AgCu<sub>2</sub>NiF<sub>7</sub> (No. 2) / PBE+U (remark: another spin order may be lower) / magnetic moment per formula unit 1.00 μB